{"formula": "TlBiOF2", "sg": "Pnma", "xc": "r²SCAN+rVV10", "unit cell volume (Z = 4) [Å³]": 356.6}
{"formula": "SnZrSi2O7", "sg": "C2", "xc": "DFT (r2SCAN)", "unit cell volume (22 atoms) [Å³]": 281.2}